Simulation summary

Compound & Symmetry & System & Theory & Remark & Result \\
\hline
Ba₂Ge₄Pt₂SbSn & Amm2 & - & PBEsol & - & lowest ω_opt(Γ) (< 0 if imaginary) 64.13 cm-1 \\
AsBiIr & P2₁/c & - & r²SCAN + SOC & The undoped crystal's own electrons and holes change the coefficient by 10 μV/K or more up to 10¹⁸ per cm³ at 300 K, up to 10²⁰ at 600 K and up to 10²⁰ at 900 K, and the second set's often at heavier doping and lower temperature too. Those values hang on the gap, and on giving electrons and holes the same relaxation time. r2SCAN usually makes a gap too narrow. HSE06 gives these bands a gap of 0.35 eV & undoped Seebeck coefficient along the third-best conducting direction at 300 K 0 μV K⁻¹; undoped Seebeck coefficient along the third-best conducting direction at 600 K 56 μV K⁻¹; undoped Seebeck coefficient along the third-best conducting direction at 900 K 53 μV K⁻¹ \\
GaSnZn & F4̄3m & - & r²SCAN & - & formation energy 0.12 eV/atom \\
CaCd₂O₃ & Imm2 & - & r²SCAN+rVV10 & - & formation energy -1.81 eV/atom \\
InSe & Pnnm & - & r²SCAN+rVV10 & - & atomic volume 26.3 A^3/atom \\
Mg2Ag3Zn2 & C2/m & - & r²SCAN & - & Ag 4d projected DOS at the Fermi level (states/eV per Ag atom) 0.028; Zn 3d projected DOS at the Fermi level (states/eV per Zn atom) 0.005 \\
KPtRbS₂ & Imm2 & - & r²SCAN+rVV10 & - & E_hull 6 meV atom⁻¹; cohesive energy (E_coh) 3.91 eV/atom; ρ_calc 5.14 g/cc; formation enthalpy with spin-orbit coupling -1.094 eV/atom \\
CsO₃SnTl & C2/c & - & HSE06 & - & calculated smallest direct gap 3.37 eV; calculated band gap with SOC 3.07 eV; calculated smallest direct gap including spin–orbit coupling (SOC) 3.14 eV \\
MgRh₂Sn & P4/mmm & - & r²SCAN & - & V_zz(Mg) -0.68 ×10²¹ V/m²; quadrupole asymmetry parameter for magnesium 0.00; magnitude of C_Q(Mg) 3.29 MHz; highest Mg NQR frequency 0.986 MHz; V_zz(Rh) 2.83 ×10²¹ V/m²; quadrupole asymmetry parameter for rhodium 0.54 \\
Br₉Nb₂Rb₃ (101̄1) surface & P6₃/mmc & terminated by Br over Rb & r²SCAN+rVV10 & - & site-projected magnetic moment of the outermost Nb atoms 0.53 μB \\
spinel MgSc2Se4 & Fd-3m & at 300 K & r²SCAN & - & heat-carrier mean free path (median) 110 nm; median group speed of heat-conducting phonon modes 2.3 km s⁻¹; median relaxation time of heat-carrying phonons 35 ps \\
Ca₃O₄Ti & R3̄m & - & r²SCAN+U & - & net magnetization 0.00 Bohr magnetons per atom \\